DFT results

| Crystal | Space group | Method | Remark | Result |
|---|---|---|---|---|
| bismuth(III) arsenate | I4$_{1}$/a | HSE06 | - | unit-cell volume 302.9 Å³; number of atoms in the cell 24; volume per atom 12.62 Å³ |
| zinc tin trioxide | R32 | LDA | - | unit-cell volume (hexagonal axes, 30 atoms) 335.9 Å³ |
| Sc$_{6}$Bi$_{2}$PS$_{3}$ | C2/m | OFR2 | - | unit-cell volume 490.7 Å³; number of formula units Z 2 |
| PtZn$_{2}$Si | I4$_{1}$/amd | r2SCANh | - | unit-cell volume (16 atoms) 403.7 Å³; volume per atom 25.23 Å³ |
| hafnium disulphide | P6$_{3}$mc | r2SCAN+D3(BJ) | doubtful | unit-cell volume (6 atoms) 134.6 Å³ |
| Mn$_{5}$Si$_{3}$O$_{12}$ | Ia$\bar{3}$d | BEEF-vdW | - | unit-cell volume (160 atoms) 1717 Å³ |
| IrPt | P4/nmm | r²SCAN | - | unit-cell volume (Z = 2) 59.34 Å³; volume per atom 14.84 Å³ |
| WNi | Pmma | BLYP | - | unit-cell volume (Z = 2) 55.61 Å³ |
| rhodium monotelluride | P6$_{3}$/mmc | r2SCAN+rVV10 | - | unit-cell volume (4 atoms) 78.96 Å³ |
| PdPtS$_{2}$ | P$\bar{3}$m1 | MACE-MPA-0 (machine-learned potential) | - | unit-cell volume (4 atoms) 67.59 Å³ |
| BaPtSi3 | I4mm | r²SCAN | - | unit-cell volume 197.1 Å³; number of atoms in the cell 10 |
| Cu2MgSiTe4 | I-4 | HSE06 | - | unit-cell volume 449.7 Å³; number of formula units Z 2 |
| ThPb | R$\bar{3}$m | PBEsol | - | unit-cell volume (hexagonal axes) 175.0 Å³; number of atoms in the cell 6; volume per atom 29.16 Å³ |
| BaSrPdO$_{3}$ | C2/m | r²SCAN | - | unit-cell volume (24 atoms) 390.5 Å³ |
| NaCl-type gadolinium mononitride | - | PBEsol | - | unit-cell volume (Z = 4) 119.4 Å³ |
| Ru$_{4}$Rh | P$\bar{3}$m1 | PBEsol | - | unit-cell volume (Z = 2) 133.6 Å³ |